First-principles data

We ran r2SCAN+rVV10 on MgPuO2(OH)4·2H2O [#1] (remark: the magnetic order is undecided) and found that its lead of parallel spins over the best other order is 0.0 meV per magnetic atom.

When MnRbO2 [#63] is calculated with r2SCAN+rVV10, the lead of parallel spins over the best other order is -78 meV per magnetic atom.

When ReLiNF5 [#2] is calculated with r2SCAN meta-GGA, the lead of parallel spins over the best other order is -43 meV per magnetic atom.

When ScUSi [#129] is calculated with r2SCAN meta-GGA (remark: the magnetic order is undecided), the lead of parallel spins over the best other order is -2 meV per magnetic atom.